Calculations on CsKP4O11 (space group C2) with DFT (r2SCAN) yield a total spin moment of 0.00 μB per formula unit.

With DFT (r2SCAN), we obtain for AlMg14Sb (space group P-6m2) a magnetic moment of 0.00 μB per formula unit.

With optB86b-vdW, we obtain for SSeSi (space group P21/c) a magnetic moment of 0.00 μB/formula unit.

Calculations on Be2ZnZr2 (space group P4/mbm) with DFT (r2SCAN) yield a total magnetic moment of 0.00 μB/formula unit.